Calculations on Sr$_2$CaAuN [P4/mmm] with r2SCAN+rVV10 yield an interband ε$_2$ at 3 eV of 5.7 and an interband ε$_2$ at 5 eV of 5.8. Calculations on La2MgIr3P4 [P-4m2] with r²SCAN yield an interband ε$_2$ at 3 eV of 11 and an interband ε$_2$ at 5 eV of 9.7. With r²SCAN, we obtain for Sc$_5$ZrIr$_4$ [P4/mmm] an interband ε$_2$ at 0.5 eV of 78, an interband ε$_2$ at 0.75 eV of 78, an interband ε$_2$ at 1 eV of 59, an interband ε$_2$ at 1.25 eV of 39, an interband ε$_2$ at 1.5 eV of 29 and an interband ε$_2$ at 2 eV of 15. Calculations on Ca$_4$Mg$_3$Ag [P4/mmm] with r²SCAN yield an interband ε$_2$ at 0.5 eV of 25, an interband ε$_2$ at 0.75 eV of 7.0, an interband ε$_2$ at 1 eV of 4.3, an interband ε$_2$ at 1.25 eV of 10, an interband ε$_2$ at 1.5 eV of 7.3 and an interband ε$_2$ at 2 eV of 6.8. Calculations on Zr2Ti3Ir [R-3m] with r²SCAN yield an interband ε$_2$ at 3 eV of 19 and an interband ε$_2$ at 5 eV of 11. With r²SCAN, we obtain for LaPt3Si [P4mm] an interband ε$_2$ at 3 eV of 13 and an interband ε$_2$ at 5 eV of 6.7. With r²SCAN, we obtain for Ca$_3$Rh$_2$Zn$_9$ [Immm] an interband ε$_2$ at 3 eV of 8.2 and an interband ε$_2$ at 5 eV of 4.4. With r²SCAN, we obtain for Nb4GeC2N [P-6m2] an interband ε$_2$ at 3 eV of 14 and an interband ε$_2$ at 5 eV of 10. Calculations on Sr2AgZn3 [Cm] with r²SCAN yield an interband ε$_2$ at 0.5 eV of 93, an interband ε$_2$ at 0.75 eV of 53, an interband ε$_2$ at 1 eV of 35, an interband ε$_2$ at 1.25 eV of 25, an interband ε$_2$ at 1.5 eV of 20 and an interband ε$_2$ at 2 eV of 16. Calculations on Ag$_2$Zn$_3$Ga$_2$ [C2/m] with r²SCAN yield an interband ε$_2$ at 3 eV of 10 and an interband ε$_2$ at 5 eV of 2.5. With r2SCAN+rVV10, we obtain for Ag$_2$SbSe$_2$S [Cmc2$_1$] an interband ε$_2$ at 0.5 eV of 29, an interband ε$_2$ at 0.75 eV of 13, an interband ε$_2$ at 1 eV of 6.5, an interband ε$_2$ at 1.25 eV of 3.1, an interband ε$_2$ at 1.5 eV of 1.7 and an interband ε$_2$ at 2 eV of 1.2. With r²SCAN, we obtain for MgGa2Sn2 [P4/mbm] an interband ε$_2$ at 0.5 eV of 187, an interband ε$_2$ at 0.75 eV of 120, an interband ε$_2$ at 1 eV of 73, an interband ε$_2$ at 1.25 eV of 51, an interband ε$_2$ at 1.5 eV of 46 and an interband ε$_2$ at 2 eV of 28. Calculations on Mg$_4$RhAu$_2$ [R-3m] with r²SCAN yield an interband ε$_2$ at 0.5 eV of 44, an interband ε$_2$ at 0.75 eV of 42, an interband ε$_2$ at 1 eV of 28, an interband ε$_2$ at 1.25 eV of 23, an interband ε$_2$ at 1.5 eV of 25 and an interband ε$_2$ at 2 eV of 18. Calculations on LaYSi [P4/nmm] with r²SCAN yield an interband ε$_2$ at 3 eV of 14 and an interband ε$_2$ at 5 eV of 7.9. Calculations on Sc$_2$Pt$_2$Sn [P4/mbm] with r²SCAN yield an interband ε$_2$ at 3 eV of 15 and an interband ε$_2$ at 5 eV of 9.7. Calculations on La8AuIn2 [C2/m] with r²SCAN yield an interband ε$_2$ at 0.5 eV of 82, an interband ε$_2$ at 0.75 eV of 57, an interband ε$_2$ at 1 eV of 42, an interband ε$_2$ at 1.25 eV of 37, an interband ε$_2$ at 1.5 eV of 35 and an interband ε$_2$ at 2 eV of 23. Calculations on Zn$_2$Ga$_3$Al$_4$ [C2/m] with r²SCAN yield an interband ε$_2$ at 3 eV of 6.3 and an interband ε$_2$ at 5 eV of 1.1. With r²SCAN, we obtain for Ca2PdPt4Sn3 [P-4m2] an interband ε$_2$ at 3 eV of 9.0 and an interband ε$_2$ at 5 eV of 6.6. With r²SCAN, we obtain for Pt$_2$Cu$_5$ [C2/c] an interband ε$_2$ at 3 eV of 11 and an interband ε$_2$ at 5 eV of 5.1. With r²SCAN, we obtain for PtAgZn$_2$ [P4/mmm] an interband ε$_2$ at 0.5 eV of 52, an interband ε$_2$ at 0.75 eV of 27, an interband ε$_2$ at 1 eV of 20, an interband ε$_2$ at 1.25 eV of 16, an interband ε$_2$ at 1.5 eV of 13 and an interband ε$_2$ at 2 eV of 8.7. With r²SCAN, we obtain for TiVMo$_3$ [Cmcm] an interband ε$_2$ at 3 eV of 20 and an interband ε$_2$ at 5 eV of 16. Calculations on Sc$_4$SnBiTe$_2$ [P2/m] with r2SCAN+rVV10 yield an interband ε$_2$ at 0.5 eV of 4.9, an interband ε$_2$ at 0.75 eV of 8.9, an interband ε$_2$ at 1 eV of 11, an interband ε$_2$ at 1.25 eV of 12, an interband ε$_2$ at 1.5 eV of 14 and an interband ε$_2$ at 2 eV of 13. With r²SCAN, we obtain for Sr$_2$Pt$_4$Ge$_3$Si [P-4m2] an interband ε$_2$ at 3 eV of 7.1 and an interband ε$_2$ at 5 eV of 5.8. Calculations on LaNi$_2$Sb$_2$ [C2/m] with r²SCAN yield an interband ε$_2$ at 0.5 eV of 30, an interband ε$_2$ at 0.75 eV of 26, an interband ε$_2$ at 1 eV of 25, an interband ε$_2$ at 1.25 eV of 23, an interband ε$_2$ at 1.5 eV of 20 and an interband ε$_2$ at 2 eV of 14.